With DFT (r2SCAN), we obtain for Au (gold) (+1.5% uniaxial strain along [111], other dimensions held) a resistivity ρ at 300 K of 3.2 μΩ-cm. Experimentally, unstrained Au (Fm-3m) has a resistivity of 2.4 μΩ cm (300 K).

Calculations on Ca2Pt2Cd (Immm, orthorhombic) with DFT (r2SCAN) yield a resistivity ρ at 300 K of 11.0 μΩ-cm.

Calculations on WMo5 (Cmmm, orthorhombic) with DFT-PBEsol yield a resistivity ρ at 300 K of 5.8 μΩ-cm.

Calculations on YRu2Si2 (I4/mmm, tetragonal) with DFT (r2SCAN) yield a resistivity ρ at 300 K of 15.0 μΩ-cm.

With DFT (r2SCAN), we obtain for TbAgSn (P63mc, hexagonal) a resistivity ρ at 300 K of 32.0 μΩ-cm.

Calculations on VTa (P4/nmm, tetragonal) (on the lattice of VW) with DFT-PBEsol yield a resistivity ρ at 300 K of 20.0 μΩ-cm.

Calculations on Zr6CuBi2 (P-62m, hexagonal) with PBEsol + spin-orbit coupling yield a resistivity ρ at 300 K of 68.0 μΩ-cm.

With DFT (r2SCAN), we obtain for L12 ScPd3 (Pm-3m) a resistivity ρ at 300 K of 11.0 μΩ-cm.

With DFT-PBEsol, we obtain for Ag5Sn (R32, rhombohedral) (on the lattice of Pd5Sn) a resistivity ρ at 300 K of 5.6 μΩ-cm.

With PBEsol + spin-orbit coupling, we obtain for BaAu (Pnma) a resistivity ρ at 300 K of 59.0 μΩ-cm.

Calculations on La2Rh3Zn (R-3m, rhombohedral) with DFT-PBEsol yield a resistivity ρ at 300 K of 36.6 μΩ-cm.

Calculations on CaLaPt2 (Amm2, orthorhombic) with DFT (r2SCAN) yield a resistivity ρ at 300 K of 19.0 μΩ-cm.